r²SCAN+rVV10 predicts that Sb3Te7 (No. 166) has a total spin moment of 0.00 μB per formula unit. r2SCAN meta-GGA predicts that Ba2Ca(BO3)2 (R-3m) has a total magnetic moment per formula unit of 0.00 μB.